First-principles data

Crystal & Symmetry & Theory & Remark & net spin moment [Bohr magnetons per atom] \\
\hline
orthorhombic DyPaNi2B8 & Imm2 & r2SCAN & 4f moments left out & 0.00 \\
orthorhombic sodium manganese trifluoride & Pnma & PBEsol & in its own antiferromagnetic order & 0.00 \\